Compound, Symmetry, Case, Method, 50% thermal conductivity accumulation frequency at 100 nm grain size [cm^-1], 90% thermal conductivity accumulation frequency at 100 nm grain size [cm^-1]
Cr4F11O, #5, for T = 600 K, r²SCAN+U, 95, 241
CdHg2Te3, #9, for T = 300 K, r²SCAN+rVV10, 25, 74